Calculated properties

When SrRhZn₃ (P4/nmm, no. 129) is calculated with r2SCAN meta-GGA, the unit cell volume is 205.9 Å³ and the number of atoms in the cell is 10.
We ran MACE-MPA-0 (machine-learned potential) on Sc3Ag2Zn (P4/mmm) and found that its unit cell volume (Z = 1) is 119.3 Å³.
We ran rigid-ion Morse (force field) on ZrSi₃O₈ (P2/m, no. 10) and found that its unit cell volume (12 atoms) is 113.0 Å³.
We ran r2SCAN meta-GGA on ScNbVMn3 (P63mc) and found that its unit cell volume (12 atoms) is 182.9 Å³.
When TiAgInSn (Pmmm) is calculated with r2SCAN meta-GGA, the unit cell volume is 78.25 Å³, the number of formula units Z is 1 and the volume per atom is 19.56 Å³.
When CuAl (P42/mmc) is calculated with HSE06 hybrid DFT, the unit cell volume (Z = 4) is 109.2 Å³ and the volume per atom is 13.65 Å³.
When Sc3HfN4 (Cmmm) is calculated with r2SCAN meta-GGA, the unit cell volume (Z = 2) is 182.2 Å³ and the volume per atom is 11.39 Å³.
When AgZnVO₄ (I4̄, no. 82) is calculated with r2SCAN meta-GGA, the unit cell volume is 214.0 Å³, the number of formula units Z is 2 and the volume per atom is 15.29 Å³.
When ZnSiCl₆ (R3̄, no. 148) is calculated with r2SCAN meta-GGA, the unit cell volume (hexagonal axes) is 491.3 Å³ and the number of atoms in the cell is 24.
When Sr2IrSi (R3m) is calculated with r2SCAN+rVV10, the unit cell volume (hexagonal axes) is 372.1 Å³ and the number of atoms in the cell is 12.
We ran SevenNet-0 (machine-learned potential) on CaPbZr₂O₆ (P4/mmm, no. 123) and found that its unit cell volume (Z = 1) is 146.2 Å³.
When HoY₂Ag₃S₆ (C2/m, no. 12) is calculated with r2SCAN+rVV10, the unit cell volume (24 atoms) is 504.0 Å³.